Computed values

rVV10 run on SnTaZrS6 [P3m1] finished: unit cell volume (Z = 1) = 199.4 Å³
BEEF-vdW run on Ir6NbHf2Sc3 [Cmmm] finished: cell volume (Z = 2) = 410.3 Å³, volume per atom = 17.10 Å³
SG4 run on Hg2SnGeP4 [I-4] finished: cell volume = 374.5 Å³, number of formula units Z = 2
CHGNet 0.3.0 (machine-learned potential) run on SnS (tin monosulfide) [I4/m] finished: cell volume V = 495.7 Å³, number of formula units Z = 8
PET-OMat-S (machine-learned potential) run on TaMoNiPt [Pmmm] finished: cell volume V = 59.52 Å³, number of formula units Z = 1
HSE run on LiZnPO4 [I-4] finished: cell volume (Z = 2) = 167.7 Å³
GGA-PBE run on Li2InPb [Fm-3m] finished: unit cell volume (Z = 4) = 343.0 Å³, volume per atom = 21.44 Å³
GGA-PBEsol run on ZrHf5 [P-6m2] finished: unit cell volume = 128.6 Å³, number of formula units Z = 1